{"compound": "ScTi2Pd9", "space_group": "P4/mmm", "method": "DFT (r2SCAN)", "E above hull [meV per atom]": 0.0, "cohesion energy [eV/atom]": 4.93, "electronic density of states at the Fermi level N(EF) [per eV per atom]": 0.16, "γ_band [mJ/(mol K²)]": 4.6, "mass density [g cm⁻³]": 10.1}
{"compound": "Cd₃HgO₄", "space_group": "Pmn2₁", "method": "DFT (r2SCAN)", "lattice vibrational entropy at 50 K [J/(mol K)]": 48.8, "lattice vibrational entropy at 100 K [J/(mol K)]": 104.0, "lattice vibrational entropy at 200 K [J/(mol K)]": 189.6, "lattice vibrational entropy at 298 K [J/(mol K)]": 254.4, "lattice vibrational entropy at 600 K [J/(mol K)]": 383.2, "lattice vibrational entropy at 1000 K [J/(mol K)]": 482.4}
{"compound": "La3Mg3Ir2Pt", "space_group": "P-62m", "method": "DFT (r2SCAN)", "E above hull [meV per atom]": 0.0, "cohesion energy [eV/atom]": 4.86, "electronic density of states at the Fermi level N(EF) [per eV per atom]": 0.48, "γ_band [mJ/(mol K²)]": 10.26, "mass density [g cm⁻³]": 8.68, "formation energy with SOC [eV/atom]": -0.742}
{"compound": "ScZr2Zn3", "space_group": "P4/mmm", "method": "DFT (r2SCAN)", "E above hull [meV per atom]": 8, "cohesion energy [eV/atom]": 3.65, "electronic density of states at the Fermi level N(EF) [per eV per atom]": 0.70, "γ_band [mJ/(mol K²)]": 9.96, "mass density [g cm⁻³]": 6.39}